Calculated properties

Calculations on BeCN2 (I-42d) with r2SCAN yield an average linear coefficient of thermal expansion (CTE) at 1300 K of 9.5 ppm/°C.